Calculated properties

compound & symmetry & measured & method & result \\
\hline
ZrOTe & P4/nmm, No. 129 & - & HSE06 hybrid DFT & computed minimum direct band gap 1.50 eV \\
RbAuF$_{4}$ & I4/mcm, No. 140 & density 5.25 g/cm³ (KBrF4 type, powder, X-ray density) & HSE06 hybrid DFT & computed minimum direct band gap 4.86 eV; computed band gap including spin-orbit coupling 4.75 eV; mass density 4.97 g/cm³ \\